| Formula | Space group | Theory | Result |
|---|---|---|---|
| BaNiPdGa | R3m | r2SCAN meta-GGA | unit cell volume (hexagonal axes) 268.4 Å³; number of atoms in the cell 12 |
| Sn2PtS4Se2 | #156 | PET-OMAD-S+D3(BJ) (machine-learned potential) | conventional cell volume (9 atoms) 179.2 Å³; volume per atom 19.91 Å³ |